DFT results

Task: estimate the GGA-PBEsol result for Ni3As (P6_3/mmc).
Answer: conventional cell volume (8 atoms) 88.91 Å³